Simulation summary

DFT (PBEsol) gives monoclinic CoRu3GeSi3 (space group Pm) a conventional cell volume of 105.3 Å³ and a number of formula units Z of 1.
r2SCAN+D4 predicts that orthorhombic GeSi4H2 (space group Cmcm) has a volume of the conventional unit cell of 497.8 Å³ and a number of formula units Z of 4.
DFT (PBEsol) gives orthorhombic Y2Cu2Ga (space group Cmmm) a unit cell volume of 193.2 Å³, a number of formula units Z of 2 and a volume per atom of 19.32 Å³.
DFT (r2SCAN) gives tetragonal Pt4GaGe (space group P4/mmm) a unit-cell volume (6 atoms) of 98.31 Å³.
optB88-vdW gives NbW3 (space group P42/mmc) a volume of the conventional unit cell (8 atoms) of 134.4 Å³ and a volume per atom of 16.80 Å³.
PBEsol+D3(BJ)-ATM gives tetragonal Mg2Sc2N2SO (space group I4/mmm) a unit cell volume (Z = 2) of 190.7 Å³ and a volume per atom of 11.92 Å³.
DFT (r2SCAN) predicts that rhombohedral Y3ThN3F2 (space group R3m) has a cell volume (hexagonal axes, Z = 3) of 400.7 Å³ and a volume per atom of 14.84 Å³.
DFT (PBEsol) gives tetragonal CeLi2P2 (space group P4/nmm) a unit cell volume of 164.9 Å³ and a number of atoms in the cell of 10.
DFT (r2SCAN) gives orthorhombic Tl2ZrO3 (space group Cmcm) a volume of the unit cell (24 atoms) of 552.5 Å³.
MEAM (force field) predicts that orthorhombic Fe5Co (space group Cmmm) has a unit-cell volume of 140.0 Å³ and a number of formula units Z of 2.
hybrid DFT (HSE06) predicts that KNaCd2Sb2 (space group P-3m1) has a unit-cell volume of 184.1 Å³, a number of formula units Z of 1 and a volume per atom of 30.69 Å³.
r2SCAN+D3(BJ) predicts that 2H-niobium disulfide has a conventional cell volume of 117.5 Å³ and a number of atoms in the cell of 6.
DFT (r2SCAN) predicts that tetragonal SrLaPSe (space group P4/mmm) has a volume of the conventional unit cell of 116.7 Å³ and a number of atoms in the cell of 4.
DFT (r2SCAN) predicts that TiNiSi (space group F-43m) has a unit-cell volume (Z = 4) of 170.1 Å³.
DFT (PBEsol) predicts that monoclinic Ge3Sb2S3Te3 (space group Cm) has a unit cell volume (22 atoms) of 569.8 Å³ and a volume per atom of 25.90 Å³.
DFT (r2SCAN) predicts that orthorhombic Tb2HfN2S2 (space group Cmce) has a cell volume V of 491.4 Å³ and a number of atoms in the cell of 28.
SevenNet-l3i5 (machine-learned potential) predicts that Pb4SbBr5 (space group C2/m) has a unit-cell volume (Z = 2) of 813.0 Å³.
HSEsol gives orthorhombic BaSn6 (space group Cmcm) a cell volume V of 920.2 Å³ and a number of atoms in the cell of 28.
DFT (PBEsol) predicts that monoclinic TbH2O2Cl (space group P21/m) (remark: not the ground state) has a conventional cell volume (12 atoms) of 140.3 Å³ and a volume per atom of 11.69 Å³.
PET-OMat-S+D3(BJ) (machine-learned potential) predicts that BaAlGaSe4 (space group Ama2) has a unit cell volume of 798.1 Å³, a number of formula units Z of 4 and a volume per atom of 28.50 Å³.
DFT (r2SCAN) predicts that CoAsS (space group P213) has a conventional cell volume of 172.0 Å³ and a number of formula units Z of 4.
DFT (r2SCAN) predicts that ZrAl2Ge (space group I4/mmm) has a unit-cell volume (8 atoms) of 138.4 Å³ and a volume per atom of 17.30 Å³.
r2SCAN+rVV10 predicts that PrRhIn4 (space group Cmcm) has a conventional cell volume (24 atoms) of 552.0 Å³ and a volume per atom of 23.00 Å³.
DFT (r2SCAN) predicts that Bi2O2Te (space group I4/mmm) has a cell volume (10 atoms) of 203.9 Å³.
DFT (PBEsol) predicts that tetragonal PtCu2Al3 (space group P4/mmm) has a unit-cell volume of 80.99 Å³ and a number of formula units Z of 1.
DFT (r2SCAN) predicts that monoclinic Ni5Pd3Au6Al2 (space group C2) has a unit cell volume (32 atoms) of 458.1 Å³ and a volume per atom of 14.32 Å³.
rev-vdW-DF2 gives Ga2AlAsN2 (space group C2221) a unit cell volume (Z = 4) of 354.0 Å³.
DFT (r2SCAN) predicts that monoclinic Ca3RhC4 (space group C2/m) has a unit cell volume (16 atoms) of 256.6 Å³ and a volume per atom of 16.04 Å³.
r2SCAN+U predicts that monoclinic K2CePuO4 (space group P2/m) has a unit cell volume (Z = 1) of 141.9 Å³.
r2SCAN+rVV10 predicts that orthorhombic Cs2NaAlBi2 (space group Ibam) has a volume of the conventional unit cell of 923.3 Å³ and a number of formula units Z of 4.
DFT (r2SCAN) gives Cs2AgTaS4 (space group Fddd) a cell volume V of 2131 Å³, a number of atoms in the cell of 64 and a volume per atom of 33.30 Å³.
DFT (PBEsol) predicts that trigonal BaVAsO6 (space group P312) has a unit cell volume (Z = 1) of 122.5 Å³.